RbIrTe₂ (P6₃/mmc, no. 194); PBEsol; unit-cell volume (Z = 2): 229.4 Å³
Fr2BaCl4 (I4/mmm); PBEsol; unit-cell volume: 607.2 Å³; number of formula units Z: 2
Na2HfSeO6 (R-3); PBEsol; unit-cell volume (hexagonal axes): 328.2 Å³; number of formula units Z: 3
LiBiSe₂ (R3m, no. 160); PBEsol; unit-cell volume (hexagonal axes): 354.2 Å³; number of atoms in the cell: 12; volume per atom: 29.51 Å³
Mg₂InSn (P4/mmm, no. 123); r²SCAN; unit-cell volume: 92.28 Å³; number of atoms in the cell: 4
Mn₂CoNi (C2/m, no. 12); PBEsol; unit-cell volume: 162.0 Å³; number of formula units Z: 4; volume per atom: 10.13 Å³
AsSeCl (P3m1, no. 156); PET-OMat-S+D3(BJ) (machine-learned potential); unit-cell volume (3 atoms): 72.26 Å³; volume per atom: 24.09 Å³
Li₂SrO₂ (P3̄m1, no. 164); mBEEF; unit-cell volume: 60.04 Å³; number of formula units Z: 1
BaAg2SbSi (I4mm); PBEsol; unit-cell volume (10 atoms): 235.1 Å³; volume per atom: 23.51 Å³
TiMoRu3Co3 (P-4m2); MACE-MPA-0 (machine-learned potential); unit-cell volume: 105.2 Å³; number of formula units Z: 1
Rb₂Sc₆Te₉ (P6̄2m, no. 189); r2SCAN+rVV10; unit-cell volume (Z = 1): 547.2 Å³
LaAlTa2O8 (Cm); MACE-MPA-0 (machine-learned potential); unit-cell volume: 355.6 Å³; number of formula units Z: 2
tetragonal TlInTe₂ (I4/mcm, no. 140); r²SCAN; unit-cell volume: 545.5 Å³; number of formula units Z: 4
Fe₄SiGe₃ (Im3̄m, no. 229); PBEsol; unit-cell volume: 182.5 Å³; number of formula units Z: 2
CaCo₂O₄ (Fd3̄m, no. 227); r²SCAN; unit-cell volume: 600.1 Å³; number of atoms in the cell: 56; volume per atom: 10.72 Å³
antifluorite Na₂O; PBE; unit-cell volume (12 atoms): 176.2 Å³
Sn2Hg2SeTe3 (R-3m); r²SCAN; unit-cell volume (hexagonal axes): 692.7 Å³; number of formula units Z: 3
Ta₃AgAu (I4mm, no. 107); EAM (force field) (remark: doubtful: it relaxed to a cell whose proportions differ from the given one's by over 8%); unit-cell volume: 182.4 Å³; number of atoms in the cell: 10
AgSeSTaO7 (Ama2); HSE06+D3; unit-cell volume (44 atoms): 630.2 Å³; volume per atom: 14.32 Å³
La₂Ga₃Al₂ (Cmcm, no. 63); r²SCAN; unit-cell volume: 633.1 Å³; number of atoms in the cell: 28
CdSnS₂ (R3m, no. 160); rev-vdW-DF2; unit-cell volume (hexagonal axes, 12 atoms): 334.3 Å³
PbGeF₂I₂ (R3̄m, no. 166); rev-vdW-DF2; unit-cell volume (hexagonal axes): 462.1 Å³; number of atoms in the cell: 18
ordered Si₁.₅Ge₀.₅C (Cm, no. 8); GFN1-xTB (tight binding) (remark: doubtful: it relaxed to a cell whose proportions differ from the given one's by over 8%); unit-cell volume (12 atoms): 175.7 Å³; volume per atom: 14.65 Å³
MnAl₂ (P6/mmm, no. 191); TM (remark: not the ground state); unit-cell volume: 40.25 Å³; number of formula units Z: 1; volume per atom: 13.42 Å³